First-principles data

Calculations on AlTi3N4 (space group Pm-3m) with r2SCAN with the coupling to phonons yield a Sommerfeld coefficient γ in r2SCAN, with any correction for spin-orbit coupling of 12.12 mJ/(mol K²).
Calculations on Sc₂GeBr₂ (space group R3̄m) with r2SCAN+rVV10 yield a volume of 24.6 Å³ per atom.
Calculations on AsI3F6 (space group P-1) with r2SCAN+rVV10 yield an energy above hull of 6 meV/atom, a cohesive energy of 2.89 eV/atom, a density of 4.27 g/cm³ and a formation energy with spin-orbit coupling of -1.616 eV/atom.
Calculations on Ir₂BaAs₂ (space group I4/mmm) with BLYP yield a density of states within about 0.4 eV of the Fermi level of 0.502 states/eV per atom.
Calculations on the ordered Zr₀.₅Ti₀.₅N(101̄1) surface (space group P6₃/mmc) with DFT (r2SCAN) yield a surface energy of 2.29 J/m².
With DFT (r2SCAN), we obtain for Pd₂Ni₂TiZrHfAs₄ (space group Pm) a states at the Fermi level per eV per atom of its element (Hf 5d) of 0.19, a states at the Fermi level per eV per atom of its element (Zr 4d) of 0.28, a states at the Fermi level per eV per atom of its element (Ti 3d) of 0.53, a states at the Fermi level per eV per atom of its element (Ni 3d) of 0.20, a states at the Fermi level per eV per atom of its element (Pd 4d) of 0.080 and a states at the Fermi level per eV per atom of its element (As 4s) of 0.006.
Calculations on InNb₂Hf₂ (space group I4/mmm) with DFT (r2SCAN) yield an elastic constant (C11) of 197 GPa, an elastic constant (C12) of 85.8 GPa, an elastic constant (C13) of 104 GPa, an elastic constant (C33) of 161 GPa, an elastic constant (C44) of 58.2 GPa and an elastic constant (C66) of 61.4 GPa.
With DFT (r2SCAN), we obtain for Sc6AsP5 (space group C2/m) an interband ε2 (0.5 eV) of 2.6, an interband ε2 (0.75 eV) of 0.49, an interband ε2 (1 eV) of 4.4, an interband ε2 (1.25 eV) of 16, an interband ε2 (1.5 eV) of 16 and an interband ε2 (2 eV) of 14.
Calculations on TiHf₂ (space group Pnma) with DFT (r2SCAN) yield a colour CIELAB (L*) of 82, a colour CIELAB (a*) of -3, a colour CIELAB (b*) of 2 and a colour CIELAB (C*) of 4.
Calculations on MgLa₆Ge₂ (space group Immm) with DFT (r2SCAN) yield a resistivity times mean free path along worst axis of 55.6 ×10⁻¹⁶ Ω m² and a spin polarisation of current of 9 %.
With r2SCAN+rVV10 with HSE06 band edges, we obtain for the rhombohedral KLuS₂ (0001)/tetragonal NdOBr (001) interface (remark: 4f levels left out) a valence offset (film less substrate) of 4.80 eV and a conduction offset (film less substrate) of 2.58 eV.
Experimentally, unstrained MoO3 (α) has a band gap of 3.0 eV (approximate, reported values vary from 2.7 to 3.2 eV). Calculations on MoO₃ (molybdic oxide) (space group Cmcm) (+1% [100] uniaxial strain) with hybrid DFT (HSE06) yield a calculated band gap of 1.10 eV.
With r2SCAN+rVV10, we obtain for Al₂PtRh₂IrMn₂ (space group P4̄m2) (P4̄m2-ordered, unlike-pair fraction 100%) a density of states within about 0.4 eV of the Fermi level of 0.237 states/eV per atom, a spin polarisation near the Fermi level of 56.92 % and a largest spin moment on one atom of 3.897 μB.
With r2SCAN+rVV10, we obtain for C₁₂H₁₂BN₈O₄PbRe (space group P1̄) an electrons per atom (filled shells, B 2p) of 1.5, a band centre from the valence band top (filled shells, B 2p) of -6.83 eV, an electrons per atom (filled shells, C 2p) of 2.7, a band centre from the valence band top (filled shells, C 2p) of -4.90 eV, an electrons per atom (filled shells, O 2p) of 4.7 and a band centre from the valence band top (filled shells, O 2p) of -2.96 eV.
Calculations on Ce2Co15Ni2 (space group R-3m) with r2SCAN+DMFT at 600 K with a fixed double counting and no 4f levels on trivalent Ce yield an absorption coefficient at 5000 nm by DMFT of 38.9 per μm, a paramagnet's gap in DMFT's optics of 0.0 eV, a weight of the conductivity under 0.5 eV by DMFT, as a share of the bands' of 84 %, a reflectance at 5000 nm by DMFT of 89 % and a solar absorptance of a flat surface by DMFT of 32.8 %.
Calculations on hole carriers in Bi₂Sr₂O₂Se₃ (space group C2/m) with HSE06 + SOC yield a highest power factor over relaxation time (300 K) of 8.4 ×10¹⁰ W/(m K² s), a highest power factor over relaxation time (600 K) of 27 ×10¹⁰ W/(m K² s) and a highest power factor over relaxation time (900 K) of 45 ×10¹⁰ W/(m K² s).
Calculations on the GeSiS₃(100) surface (space group P2₁/c) (S termination above Si, from the bulk band edges) with r2SCAN+rVV10 yield a surface ionization energy of 6.08 eV.
With r2SCAN with HSE06 band edges, we obtain for interstitial O in Sr5Ga6O14 (space group P21/c) a zero phonon line (hole capture at charge -2) of 2.40 eV.
Calculations on Al on Sn's site next to a vacancy of O in rutile SnO2 (space group P42/mnm) with hybrid DFT (HSE06) yield a binding energy (positive if they attract) (Fermi level at the valence band's top) of 0.51 eV, a binding energy (positive if they attract) (Fermi level at mid-gap) of 1.46 eV, a binding energy (positive if they attract) (Fermi level at the conduction band's bottom) of 0.66 eV and a binding energy (positive if they attract) (between neutral defects) of 2.75 eV.
With r2SCAN+rVV10, we obtain for R-3m PtCoO2(01-12) on F-43m BeTe(110) (remark: this method failed a lab check: work of separation) a work of separation of 0.980 J/m².
With DFT (r2SCAN), we obtain for SnInPd₄Mg₂ (space group R3̄m) an interband ε2 (3 eV) of 8.2 and an interband ε2 (5 eV) of 5.6.
Calculations on Zn5Al3 (space group Cmmm) with DFT (r2SCAN) yield an elastic constant (C44) of 13.1 GPa, an elastic constant (C55) of 10.0 GPa and an elastic constant (C66) of 10.9 GPa.
With r2SCAN + SOC, we obtain for Al₃AgAs₂Se₂ (space group P4̄m2) a undoped Seebeck coefficient (900 K) of -640 μV/K.
With DFT (r2SCAN), we obtain for Mg2HfZr3N6 (space group C2/m) a nearest neighbours (Hf–N) of 2.23 Å, a nearest neighbours (Zr–N) of 2.25 Å and a nearest neighbours (Mg–N) of 2.26 Å.
With DFT (r2SCAN), we obtain for Au₄Rh₂La₃ (space group C2/m) a reflectance (450 nm) of 44 %, a reflectance (550 nm) of 52 %, a reflectance (633 nm) of 53 % and a reflectance (650 nm) of 53 %.
With hybrid DFT (HSE06), we obtain for HgK₆S₄ (space group P6₃mc) a calculated band gap of 2.66 eV.
With hybrid DFT (HSE06), we obtain for Y₆TeSe₃S₂ (space group C2/m) a calculated band gap with spin-orbit coupling of 0.00 eV.
Calculations on AgCuNi₁₂Ir₂ (space group Cmmm) with SevenNet-0 (machine-learned potential) yield a formation energy of 0.11 eV per atom.
Calculations on Al₂Ni₆Tm₃ (space group Im3̄m) with DFT (r2SCAN) yield an interband ε2 (3 eV) of 9.5 and an interband ε2 (5 eV) of 6.1.
With DFT (r2SCAN), we obtain for RuZrAcO₆ (space group P312) an electron mass (in the ab plane) of 5.8 m_e.
With r2SCAN+U shifted to the HSE06 gap, we obtain for MnMgGeO₄ (space group Pnma) a refractive index at long wavelengths of 1.78, an electronic permittivity of 3.19, a refractive index at 589 nm of 1.81, a birefringence at long wavelengths of 0.049, a birefringence at 589 nm of 0.050 and a Abbe number of 39.
With HSEsol, we obtain for Sn₃Ba₈GeP₈ (space group P1) ((001) in-plane biaxial strain of -0.8%) a calculated band gap of 0.80 eV.